{"compound": "Mg2ThTe4", "space_group": "I422", "method": "r²SCAN+rVV10", "theoretical density [g cm⁻³]": 6.16, "cohesive energy [eV/atom]": 3.88}
{"compound": "B2 PdCa", "method": "LDA", "atomic volume [Å^3/atom]": 19.7}
{"compound": "Sr2CaBr6", "space_group": "P21/c", "method": "r²SCAN+rVV10", "formation energy from the elements [eV/atom]": -2.37}
{"compound": "In2Sb2Se3Te3", "space_group": "#8", "system": "atomically thin sheet, 1 layer", "method": "PBE+D3(BJ)", "cleavage energy E_cl [J/m²]": 0.41}
{"compound": "GaP", "system": "+0.8% biaxial strain in the (001) plane", "method": "PET-OMAD-S (machine-learned potential)", "average lattice thermal conductivity at room temperature [W/(m·K)]": 96.67, "in-plane (⊥ c) lattice thermal conductivity at room temperature [W/(m·K)]": 97.50, "c-axis κ_lat at room temperature [W/(m·K)]": 95.00, "isotropic average of the lattice thermal conductivity tensor at room temperature in the absence of isotopic disorder [W/(m·K)]": 107.2, "observed": "unstrained GaP (F-43m): thermal conductivity 110 W/(m K) (300 K); unstrained GaP (cubic, F-43m): thermal conductivity 0.77 W/(cm K) (300 K)"}
{"compound": "Li2MgCl4", "space_group": "#148", "method": "r2SCAN", "calculated direct gap E_g^dir [eV]": 6.11}
{"compound": "Tl6UO12", "space_group": "R-3", "method": "r2SCAN", "theoretical density [g cm⁻³]": 10.18, "cohesive energy [eV/atom]": 4.03}
{"compound": "LiMn2Ti3O8", "space_group": "#12", "method": "r²SCAN+U", "theoretical density [g cm⁻³]": 4.16, "E_hull (compound itself excluded from the hull) [meV atom⁻¹]": 23}
{"compound": "Tl2CdO2", "space_group": "P-3m1", "method": "r²SCAN+rVV10", "shear modulus [GPa]": 22.5, "elastic modulus (E) [GPa]": 57.7}
{"compound": "BaIn2Cl6", "space_group": "#188", "method": "HSE06", "calculated bandgap energy [eV]": 3.00}
{"compound": "Y2Co2I", "space_group": "#194", "method": "r²SCAN+rVV10", "formation energy from the elements [eV/atom]": -0.58}
{"compound": "LuBiWO6", "space_group": "#2", "method": "HSE06", "formation energy from the elements [eV/atom]": -2.34}
{"compound": "AlB2-type NbB2", "system": "+2% biaxial strain in the (11-20) plane", "method": "PBEsol", "atomic volume [Å^3/atom]": 9.4}
{"compound": "CuHg2Cl2", "space_group": "P-4m2", "method": "optB86b-vdW", "theoretical density [g cm⁻³]": 7.03, "E_hull (compound itself excluded from the hull) [meV atom⁻¹]": 119, "electronic density of states at the Fermi level N(E_F) [per eV per atom]": 0.61}
{"compound": "AlB2-type CaB2", "method": "r2SCAN", "atomic volume [Å^3/atom]": 12.2}
{"compound": "bcc Cr", "system": "at 8 GPa", "method": "r2SCAN", "density of states within about 0.2 eV of the Fermi energy [states/eV per atom]": 0.602, "⟨v_F⟩ [10⁵ m/s]": 5.834}
{"compound": "Hg2SeS", "space_group": "#115", "method": "PBEsol", "G_H [GPa]": 14.50, "VRH-averaged elastic modulus E [GPa]": 40.01, "frequency of the highest optical mode at Γ in the computed cell [1/cm]": 254.1, "energy of mixing ΔE_mix (reference states: HgS and HgSe, both in space group F-43m) [meV atom⁻¹]": 5.022, "isotropic Poisson ratio (VRH)": 0.380, "aggregate compressional wave velocity V_P [km/s]": 3.094}
{"compound": "KNa2Au3Bi2", "space_group": "#166", "method": "r²SCAN+rVV10", "atomic volume [Å^3/atom]": 26.6}
{"compound": "Ba2MnNbO6", "space_group": "#139", "method": "r2SCAN", "net magnetization [μB per atom]": 0.00}
{"compound": "LaAcCl6", "space_group": "P-6", "method": "HSE06 with spin-orbit coupling", "calculated bandgap energy [eV]": 5.95}
{"compound": "NbWRhAl", "space_group": "P4mm", "method": "PET-OMat-S (machine-learned potential)", "wavenumber of the lowest-lying optical phonon at the Brillouin zone centre (negative if imaginary) [1/cm]": 89.23}
{"compound": "Mn3Fe2F12", "space_group": "R-3", "method": "r²SCAN+U", "net magnetization [μB per atom]": 0.29}
{"compound": "Hf2ZrS3Se3", "space_group": "#8", "system": "atomically thin sheet, 1 layer", "method": "PET-OMAD-S+D3(BJ) (machine-learned potential)", "cleavage energy E_cl [J/m²]": 0.68}
{"compound": "Rh3HgInS2", "space_group": "#166", "method": "PBEsol with the coupling to phonons", "electronic specific heat coefficient γ [mJ/(mol K²)]": 10.83}